First-principles data

Within r2SCAN+rVV10, LaTe2 (lanthanum ditelluride) (space group Pma2, orthorhombic) is found to have a formation energy per atom of -1.64 eV atom⁻¹. Within diffusion Monte Carlo on cohesion (with LDA's fixed nodes), CaMg2As2 (calcium magnesium arsenide) (space group P-3m1, trigonal) is found to have a cohesive energy E_coh from diffusion quantum Monte Carlo of 3.237 eV atom⁻¹. MgCN2 (magnesium cyanamide) (space group R-3m, rhombohedral) (+3% strain applied along the [0001] axis) was studied in r²SCAN, where its lowest q = 0 optical phonon frequency ν_opt (minus sign if imaginary) equals 250.4 cm-1, its κl,avg (300 K) equals 25.63 W m⁻¹ K⁻¹, its lattice contribution to the thermal conductivity normal to the c axis at 300 K equals 22.65 W m⁻¹ K⁻¹ and its mean κ_lat of the monoisotopic crystal at T = 300 K equals 26.77 W m⁻¹ K⁻¹. Within HSE, MnBaTeO6 (space group P312, trigonal) is found to have a maximum absolute local magnetic moment on Mn (atomic-sphere integration) of 2.65 Bohr magnetons. Hf2Pd intermetallic (space group I4/mmm, tetragonal) was studied in PBEsol + spin-orbit coupling, where its electrical resistivity along the a axis at 300 K equals 16 μΩ-cm and its ρ (I ∥ c) at 300 K equals 18 μΩ-cm. Within r2SCAN+rVV10, ZnCuAgGeTe4 (space group I-4, tetragonal) (absolute temperature 300 K) is found to have a cubic anharmonicity of the forces at classical thermal amplitudes as a percentage of the harmonic term of 23, a percent 4-phonon contribution to τ⁻¹ of heat-carrying phonons of 19 and a coherence contribution to lattice thermal conductivity in percent of 3. Ag2Mn2TaS6 (space group C2/m) was studied in r²SCAN, where its volumetric mass density equals 5.51 g cm⁻³. Within HSE, EuMn2P2 (europium manganese phosphide) (space group P-3m1, trigonal) is found to have a calculated smallest direct band-gap energy Eg,dir of 0.85 eV. Ta2WAl intermetallic (space group P4/mmm, tetragonal) was studied in HSEsol, where its cell volume per atom equals 16.5 Å³ per atom. A (10-14) slab of LuAlF6 (lutetium aluminum fluoride) (space group R-3, rhombohedral) was studied in r²SCAN, where its γ_surf equals 1.00 J m⁻². Sc5Ni4Pd intermetallic (space group P4/mmm, tetragonal) was studied in r²SCAN, where its reflectance trough wavelength equals 550 nm and its reflectance at the local minimum of the reflection spectrum equals 32 %. Mg3Ni4Sn2 (space group P-3m1) was studied in r²SCAN, where its imaginary dielectric function ε2 (interband only) at 0.5 eV equals 57, its imaginary dielectric function ε2 (interband only) at 0.75 eV equals 20, its imaginary dielectric function ε2 (interband only) at 1 eV equals 11, its imaginary dielectric function ε2 (interband only) at 1.25 eV equals 12, its imaginary dielectric function ε2 (interband only) at 1.5 eV equals 12 and its imaginary dielectric function ε2 (interband only) at 2 eV equals 15. N vacancy in CaGeN2 (space group I-42d) was studied in DD-RSH-CAM (remark: further charges may be stable; The perfect crystal gains by a distortion that a defect or a carrier set off in another calculation, so it is probably unstable at 0 K, and these numbers are for the undistorted form), where its (+/3+) transition level above the valence band equals 0.99 eV, its (+/3+) transition level below the conduction band equals 3.51 eV, its (0/+) donor level above the valence band equals 2.85 eV, its (0/+) donor level below the conduction band equals 1.66 eV, its (-/0) acceptor level above the valence band equals 2.93 eV and its (-/0) acceptor level below the conduction band equals 1.58 eV. Fe2CuAl intermetallic (space group I4/mmm, tetragonal) was studied in r²SCAN, where its plasma frequency equals 6.14 eV, its r.m.s. Fermi speed equals 7.23 ×10⁵ m/s, its ρλ equals 11.1 ×10⁻¹⁶ Ω m², its minimum plasma frequency equals 5.92 eV, its plasma frequency along the direction where it is highest equals 6.57 eV and its ρλ product along the best axis equals 11.1 ×10⁻¹⁶ Ω m². Within HSE, a (512) slab of Ba3SrCa2Te6 (barium strontium calcium telluride) (space group C2/m, monoclinic) (terminated by BaCaTe2 (out of Ba3SrCa2Te6), with Ba2Ca2Te4 (out of Ba3SrCa2Te6) and Ba3SrCa2Te6 beneath, from the bulk band edges) is found to have a surface ionization energy of 4.77 eV. Mg2V3O8 (magnesium vanadium oxide) (space group C2/m, monoclinic) was studied in HSE, where its maximum absolute local magnetic moment on V (atomic-sphere integration) equals 0.79 Bohr magnetons.